MgCd7Se4Te4 (space group P3m1), far pair | HSE06 (remark: doubtful: the cells may differ in a second way, such as a distortion that only some of them made, so their differences needn't come from the stated change) | interaction energy of the pair (negative for attraction) -0.207 eV